{"formula": "Zn₂CuY₂", "sg": "No. 12", "xc": "r2SCAN meta-GGA", "reflectance (450 nm) [%]": 46, "reflectance (550 nm) [%]": 57, "reflectance (633 nm) [%]": 62, "reflectance (650 nm) [%]": 63}
{"formula": "Zn₄SeS₃", "sg": "No. 160", "xc": "Boltzmann equation in the hybrid HSE06", "share of the lattice thermal conductivity that is tunnelling between modes at 300 K by the Boltzmann equation in HSE06 [%]": 2.00, "ratio of the best direction's lattice thermal conductivity to the worst's at 300 K by the Boltzmann equation in HSE06": 1.13, "lattice thermal conductivity in its worst direction at 300 K by the Boltzmann equation in HSE06 [W/(m K)]": 16.68, "mean width of the phonons, as a share of their frequency, in HSE06 at 300 K [%]": 1.7, "mean lattice thermal conductivity at 300 K by the Boltzmann equation in HSE06 [W/(m K)]": 18.13}
{"formula": "SnMgCd", "sg": "No. 129", "case": "constrained to the CdMnSn lattice", "xc": "HSE06 hybrid DFT", "calculated band gap [eV]": 0.00}
{"formula": "Zn₅Eu", "sg": "No. 191", "xc": "r2SCAN meta-GGA", "unscreened plasma energy of free electrons [eV]": 4.59, "least unscreened plasma energy over polarisations [eV]": 4.42, "lowest plasmon [eV]": 12.03, "plasmonic quality −ε1/ε2 at 633 nm": 0.07, "sunlight absorbed by an opaque piece [%]": 36, "daylight through a 10 nm film [%]": 20}
{"formula": "Al₃GaN₄", "sg": "No. 8", "xc": "r2SCAN meta-GGA", "highest phonon frequency [cm-1]": 883, "highest longitudinal phonon frequency at gamma [cm-1]": 883, "mean phonon frequency [cm-1]": 503, "Debye temperature of the mean phonon frequency [K]": 965, "widest phonon gap [cm-1]": 24, "zero point energy [meV/atom]": 93.6}
{"formula": "BABF", "sg": "No. 176", "xc": "r2SCAN meta-GGA", "rms displacement along one axis at 298 K (Ba) [Å]": 0.088, "rms displacement along one axis at 298 K (Al) [Å]": 0.076, "rms displacement along one axis at 298 K (B) [Å]": 0.078, "rms displacement along one axis at 298 K (O) [Å]": 0.092, "rms displacement along one axis at 298 K (F) [Å]": 0.111}
{"formula": "GaSbO₃", "sg": "No. 148", "xc": "r2SCAN+rVV10", "volume [Å³ per atom]": 14.7}
{"formula": "Al₆NiY₂Si₄", "sg": "No. 166", "xc": "r2SCAN meta-GGA", "unscreened plasma energy of free electrons [eV]": 3.78, "least unscreened plasma energy over polarisations [eV]": 2.25, "lowest plasmon [eV]": 15.77, "sunlight absorbed by an opaque piece [%]": 49, "daylight through a 10 nm film [%]": 25, "width of hyperbolic range [eV]": 0.06}
{"formula": "amorphous Ge₀.₇Hf₀.₃O₂/4H-SiC", "xc": "r2SCAN with hybrid band edges", "remark": "a learned potential made the glass; this method failed a lab check: barrier for electrons", "electron barrier [eV]": 0.497}
{"formula": "IrNiCo₂", "sg": "No. 63", "xc": "r2SCAN meta-GGA", "volume [Å³ per atom]": 11.7}
{"formula": "Ba3Sb2F", "sg": "Cmcm", "xc": "r2SCAN+rVV10", "states at the Fermi level per eV per atom of its element (Ba 5d)": 0.11, "states at the Fermi level per eV per atom of its element (Sb 5s)": 0.008, "states at the Fermi level per eV per atom of its element (Sb 5p)": 0.61, "states at the Fermi level per eV per atom of its element (F 2p)": 0.006}
{"formula": "Zn₄KP₂As", "sg": "No. 123", "xc": "MVS", "hole mass (harmonic mean over directions) [m_e]": 0.628}
{"formula": "NbInMg₂N₄", "sg": "No. 31", "xc": "r2SCAN meta-GGA", "electron Frohlich coupling": 1.44, "electron polaron binding [meV]": 117, "electron polaron mass [m_e]": 1.8, "mean longitudinal polar phonon [meV]": 80}
{"formula": "CoSc₄As", "sg": "No. 62", "xc": "r2SCAN meta-GGA", "field gradient Vzz (Co) [×10²¹ V/m²]": -3.97, "field gradient's asymmetry (Co)": 0.56, "quadrupole coupling size (Co) [MHz]": 40.3, "highest NQR line (Co) [MHz]": 8.35, "field gradient Vzz (As) [×10²¹ V/m²]": 2.16, "field gradient's asymmetry (As)": 0.80}
{"formula": "Ru₂V₅Ta₅", "sg": "No. 47", "case": "SL with (m, n) = (1, 1)", "xc": "DFT (PBEsol)", "volume [Å³ per atom]": 15.0}
{"formula": "In₂RhMg (001) surface", "sg": "No. 63", "case": "thickness t = 12.6 Å", "xc": "HSEsol", "work function [eV]": 3.95}
{"formula": "GaTiSi", "sg": "No. 63", "case": "3 GPa", "xc": "r2SCAN meta-GGA", "remark": "without LO-TO splitting", "top optical phonon [cm⁻¹]": 414}
{"formula": "a-SiO₂-Na₂O-ZrO₂ (18.8 mol% ZrO₂ and 17.6 mol% Na₂O, balance SiO₂)", "xc": "r2SCAN+rVV10", "remark": "a learned potential made the glass; this method failed its lab check; its conductivities tend to be low", "Allen-Feldman thermal conductivity (600 K) [W/(m K)]": 0.815}
{"formula": "Zr6IrP2", "sg": "P-62m", "xc": "r2SCAN meta-GGA", "field gradient Vzz (P) [×10²¹ V/m²]": -0.06, "field gradient's asymmetry (P)": 0.00}
{"formula": "CrNb₃N₄", "sg": "No. 166", "case": "constrained to the Hf₃CrN₄ lattice", "xc": "DFT-LDA", "calculated band gap [eV]": 0.00}
{"formula": "MgLi₂GeTe₄", "sg": "No. 82", "xc": "DFT-LDA", "energy of formation [eV per atom]": -0.56}
{"formula": "Ga₄In₂Ag₅", "sg": "No. 12", "xc": "r2SCAN meta-GGA", "calculated band gap [eV]": 0.00}
{"formula": "ZrAs8O18", "sg": "C2/c", "xc": "r2SCAN meta-GGA", "electron mass (along b) [m_e]": 0.76, "electron mass (along c) [m_e]": 4.6, "electron mass (normal to the bc plane) [m_e]": 29}
{"formula": "Ru₄Hf₃N₇", "sg": "No. 12", "xc": "HSE06 hybrid DFT", "density of states within about 0.4 eV of the Fermi level [states/eV per atom]": 0.404}
{"formula": "AlZn₂CuS₄", "sg": "No. 121", "xc": "r2SCAN meta-GGA", "isochoric specific heat at 298 K [J/(g K)]": 0.504}
{"formula": "C₁₀H₁₆O₁₀Zn", "sg": "No. 2", "xc": "r2SCAN+rVV10", "bulk modulus [GPa]": 24}
{"formula": "TaCo4Ir", "sg": "F-43m", "xc": "r2SCAN meta-GGA", "interband ε2 (3 eV)": 22, "interband ε2 (5 eV)": 10}
{"formula": "ordered ferroelectric HZO", "case": "interstitial Cu diffusion, q = +1", "xc": "CCSD(T) embedded in RPA+", "remark": "this method missed its lab check", "migration barrier (along [1 0 0]) [eV]": 1.12}
{"formula": "Re₆Ca₄O₁₉", "sg": "No. 197", "xc": "a learned potential, quasi-harmonic to first order, on a structure that the potential relaxed and DFT didn't", "thermal expansion along c at 300 K by a learned potential [10⁻⁶/K]": 7.3}
{"formula": "Sn₂HgAg₂Br₆", "sg": "No. 2", "xc": "r2SCAN+rVV10", "nearest neighbours (Ag–Br) [Å]": 2.63, "nearest neighbours (Sn–Br) [Å]": 2.73, "nearest neighbours (Ag–Hg) [Å]": 2.91}
{"formula": "ZrPbK₂Te₄", "sg": "No. 10", "xc": "r2SCAN+rVV10", "mean Bader charge (K) [e]": 0.79, "mean Bader charge (Pb) [e]": 0.77, "mean Bader charge (Zr) [e]": 1.85, "mean Bader charge (Te) [e]": -1.05}
{"formula": "baddeleyite-type hafnium oxide", "case": "complex of La on the Hf site and Mg on the Hf site (La(Hf)–Mg(Hf))", "xc": "HSE06 hybrid DFT", "remark": "the host may rearrange around La_Hf–Mg_Hf(-1)", "net spin moment (charge -1) [μB]": 0}